Simulation summary

When ScNi2Ge2 (#139) (on the lattice of ScNi2Si2) is calculated with DFT-LDA, the electronic DOS in a window of about ±0.2 eV centered on the Fermi energy is 0.689 states/eV per atom.

We ran r²SCAN+rVV10 with HSE06 band edges on Ta2B (001) on top of cubic C (100) (remark: this method failed a lab check: a barrier's change between two metals on one substrate) and found that its n-type Schottky barrier is 4.37 eV and its p-type Schottky barrier is 0.931 eV.